DFT results

Formula & Symmetry & System & Functional & Remark & Result \\
\hline
P4mm BaTiO3(100) on I-42d CuInSe2(110), fit 2 & - & - & r²SCAN+rVV10 & - & minimum interfacial distance 2.11 Å \\
CaNi$_{4}$AsP$_{2}$ & P4/mmm, No. 123 & - & r2SCAN & - & 3d-projected electron count per Ni site in the occupied bands 8.9; mean energy of the filled nickel 3d states measured from the Fermi level -2.24 eV; 4s-projected electron count per As site in the occupied bands 1.6; mean energy of the filled arsenic 4s states measured from the Fermi level -12.70 eV; 4p-projected electron count per As site in the occupied bands 3.9; mean energy of the filled arsenic 4p states measured from the Fermi level -5.19 eV \\
VTaSiC$_{3}$ & P3m1, No. 156 & -0.5% [1$\bar{1}$00] uniaxial strain & r2SCAN & - & c-axis length 8.165 Å; density 6.856 g/cc; average nearest-neighbor distance 1.943 Å; shortest Si–neighbor distance in the first coordination shell 1.916 Å; maximum first-shell bond length around silicon 1.926 Å; mean lateral strain ε$_{lat}$ 0.128 % \\
Fe$_{7}$IrO$_{12}$ & R3, No. 146 & - & r²SCAN+U & - & formation enthalpy -1.56 eV atom⁻¹ \\
Hf3Zr2As2 & C2/m & - & r2SCAN & - & ⟨V$_{Bader}$⟩(Hf) 19.6 Å³; ⟨V$_{Bader}$⟩(Zr) 17.8 Å³; ⟨V$_{Bader}$⟩(As) 23.5 Å³ \\
Cs$_{2}$HgGeSe$_{4}$ & I$\bar{4}$2m, No. 121 & - & PBEsol & - & B$_{0}$ 21 GPa \\
LaAgPb & P63mc & - & r²SCAN+SOC & The undoped crystal's own electrons and holes change the coefficient by 10 μV/K or more up to 10²⁰ per cm³ at 300 K, up to 10²⁰ at 600 K and up to 10²⁰ at 900 K, and the second set's often at heavier doping and lower temperature too. Those values, of which some even have their sign reversed, hang on the overlap, and on giving electrons and holes the same relaxation time. r2SCAN can close a real gap & thermoelectric power of the undoped crystal at 300 K -39 uV/K; thermoelectric power of the undoped crystal at 600 K -44 uV/K; thermoelectric power of the undoped crystal at 900 K -36 uV/K \\
Al$_{2}$C & P6$_{3}$/mmc, No. 194 & - & optB88-vdW & - & mean atomic volume 13.6 Å³/atom \\